R-3m As(0001) on Pmn21 Cu2HgSiS4(010) by r2SCAN+rVV10 with HSE06 band edges (remark: this method failed a lab check: a barrier's change between two metals on one substrate) -> electron Schottky barrier 0.416 eV, hole Schottky barrier 1.22 eV
carbon(111) (diamond structure) covered by osmium(0001) by r2SCAN+rVV10 with HSE06 band edges -> electron Schottky barrier 4.13 eV
niobium arsenide (101) contact to aluminum tantalate (010) by r2SCAN+rVV10 with HSE06 band edges (remark: this method failed a lab check: a barrier's change between two metals on one substrate) -> electron Schottky barrier 1.17 eV, hole Schottky barrier 3.81 eV
bismuth(011̄2) contact to iron diphosphide (010) by r2SCAN+rVV10 with HSE06 band edges (remark: this method failed a lab check: a barrier's change between two metals on one substrate) -> electron Schottky barrier 0.34 eV, hole Schottky barrier 1.27 eV
scandium monosilicide contact to c-BN(001) by r2SCAN with HSE06 band edges (remark: this method failed its lab check) -> electron Schottky barrier 3.57 eV, hole Schottky barrier 2.21 eV
ErMg(100) contact to indium nitride (112̄0) by r2SCAN+rVV10 with HSE06 band edges (remark: this method failed a lab check: a barrier's change between two metals on one substrate; 4f levels left out) -> electron Schottky barrier -0.78 eV, hole Schottky barrier 1.46 eV
tantalum hemicarbide (0001) contact to barium oxide (100) by r2SCAN+rVV10 with HSE06 band edges (remark: this method failed a lab check: a barrier's change between two metals on one substrate) -> electron Schottky barrier 0.0552 eV, hole Schottky barrier 3.17 eV
titanium carbide (100) contact to ruthenium ditelluride (100) by r2SCAN+rVV10 with HSE06 band edges (remark: this method failed a lab check: a barrier's change between two metals on one substrate) -> electron Schottky barrier -0.38 eV, hole Schottky barrier 1.08 eV
pentatitanium trisilicide (0001) contact to bismuth oxysulfide (110) by r2SCAN+rVV10 with HSE06 band edges (remark: this method failed a lab check: a barrier's change between two metals on one substrate) -> electron Schottky barrier -0.607 eV, hole Schottky barrier 1.94 eV
vanadium contact to cadmium selenide (0001̄) by r2SCAN with HSE06 band edges (remark: this method failed a lab check: a barrier's change between two contacts on one III–V crystal; this method failed a lab check: a barrier's change between two nitrides or other such compounds on Si or Ge) -> electron Schottky barrier 0.159 eV, hole Schottky barrier 1.26 eV
ruthenium(101̄1) contact to hafnium silicate (110) by r2SCAN+rVV10 with HSE06 band edges (remark: this method failed a lab check: a barrier's change between two metals on one substrate) -> electron Schottky barrier 2.74 eV, hole Schottky barrier 4.55 eV
diiron boride contact to zinc oxide (0001̄) by r2SCAN with HSE06 band edges (remark: this method failed its lab check) -> electron Schottky barrier -0.16 eV, hole Schottky barrier 2.66 eV
Fd-3m YIr2(110) on Cc Cu2GeS3(010) by r2SCAN+rVV10 with HSE06 band edges (remark: this method failed a lab check: a barrier's change between two metals on one substrate) -> electron Schottky barrier 0.542 eV, hole Schottky barrier 0.688 eV
ScGa₃ contact to 4H-SiC(0001) by r2SCAN with HSE06 band edges (remark: this method failed its lab check) -> electron Schottky barrier 1.82 eV, hole Schottky barrier 1.32 eV
cubic niobium nitride (100) contact to SrN₂O₆(100) by r2SCAN+rVV10 with HSE06 band edges (remark: this method failed a lab check: a barrier's change between two metals on one substrate) -> electron Schottky barrier 0.780 eV, hole Schottky barrier 5.00 eV
nickel diarsenide contact to β-Ga₂O₃(001) by r2SCAN with HSE06 band edges (remark: this method failed its lab check) -> electron Schottky barrier 1.41 eV, hole Schottky barrier 2.78 eV
diiridium phosphide (110) contact to lanthanum hafnate (110) by r2SCAN+rVV10 with HSE06 band edges (remark: this method failed a lab check: a barrier's change between two metals on one substrate) -> electron Schottky barrier 2.52 eV, hole Schottky barrier 3.38 eV
Al₀.₆Si₀.₄O₁.₇–gallium nitride interface by r2SCAN with hybrid band edges (remark: a learned potential made the glass; this method failed a lab check: barrier for electrons) -> conduction band offset (barrier for electrons) 3.38 eV
monolayer MoSe2 on Y(0001) by r2SCAN+rVV10 with HSE06 band edges (remark: this method failed a lab check: a barrier's change between two contacts, against spectra) -> electron Schottky barrier 0.715 eV, hole Schottky barrier 1.09 eV
Fm-3m TiN(100) on 4H SiC(10-10) by r2SCAN+rVV10 with HSE06 band edges (remark: this method failed a lab check: a barrier's change between two metals on one substrate) -> electron Schottky barrier 1.69 eV, hole Schottky barrier 1.45 eV
aluminum(100) contact to rubidium iodide (110), lattice match 3 by r2SCAN+rVV10 with HSE06 band edges (remark: this method failed a lab check: a barrier's change between two metals on one substrate) -> electron Schottky barrier 2.20 eV, hole Schottky barrier 2.40 eV
NbRu(101) contact to rubidium calcium fluoride (110), lattice match 4 by r2SCAN+rVV10 with HSE06 band edges (remark: this method failed a lab check: a barrier's change between two metals on one substrate) -> electron Schottky barrier 2.26 eV, hole Schottky barrier 6.46 eV
Au2Ga on Ge(110) by r2SCAN with HSE06 band edges (remark: this method failed its lab check) -> electron Schottky barrier 0.74 eV, hole Schottky barrier -0.09 eV
Pnma Ni3B(011) on C2/c Y2MoO6(010) by r2SCAN+rVV10 with HSE06 band edges (remark: this method failed a lab check: a barrier's change between two metals on one substrate) -> electron Schottky barrier 0.42 eV, hole Schottky barrier 2.92 eV
I4/mmm TiGa3(112) on P4/nmm WO3(001), fit 2 by r2SCAN+rVV10 with HSE06 band edges (remark: this method failed a lab check: a barrier's change between two metals on one substrate) -> electron Schottky barrier -0.537 eV, hole Schottky barrier 2.20 eV
Zr₂InN(0001) contact to rhombohedral gallium oxide (0001) by r2SCAN+rVV10 with HSE06 band edges (remark: this method failed a lab check: a barrier's change between two metals on one substrate) -> electron Schottky barrier 0.55 eV, hole Schottky barrier 4.08 eV
rhodium ditelluride contact to monolayer antimony telluride by r2SCAN+rVV10 with HSE06 band edges (remark: this method failed a lab check: a barrier's change between two contacts, against spectra) -> electron Schottky barrier 0.255 eV, hole Schottky barrier 0.479 eV
thulium contact to aluminum antimonide (001) by r2SCAN with HSE06 band edges (remark: this method failed a lab check: a barrier's change between two contacts on one III–V crystal; this method failed a lab check: a barrier's change between two nitrides or other such compounds on Si or Ge; 4f levels left out) -> electron Schottky barrier 0.60 eV, hole Schottky barrier 0.97 eV
P4132 Ta3Al2C(100) on P42/mcm AgTaF6(001) by r2SCAN+rVV10 with HSE06 band edges (remark: this method failed a lab check: a barrier's change between two metals on one substrate) -> electron Schottky barrier 0.97 eV, hole Schottky barrier 4.23 eV
NbN on GaN(000-1) by r2SCAN with HSE06 band edges (remark: this method failed its lab check) -> electron Schottky barrier 1.95 eV, hole Schottky barrier 1.20 eV
PtTe contact to monolayer zirconium disulfide by r2SCAN+rVV10 with HSE06 band edges (remark: this method failed a lab check: a barrier's change between two contacts, against spectra) -> electron Schottky barrier 0.29 eV, hole Schottky barrier 1.696 eV
Zr3Cu4Si2 on GaN(0001) by r2SCAN with HSE06 band edges (remark: this method failed its lab check) -> electron Schottky barrier 0.39 eV, hole Schottky barrier 2.76 eV